DFT results

Within r2SCAN shifted to the HSE06 gap, NpTa2N5 in Cmcm, #63 is found to have a computed energy difference ΔE (absorption onset minus band gap) of 0.22 eV, a threshold energy for direct absorption of 10 per micrometer of 2.76 eV, a direct-transition absorption coefficient α(589 nm) of 1.6 per μm and an ideal solar cell efficiency for a 0.5 μm thick absorber with direct absorption only of 17.9 %.
Within PET-OMat-S (machine-learned potential), ScIrCoGa in F-43m, #216 is found to have an average volume per atom of 14.5 Å³ per atom.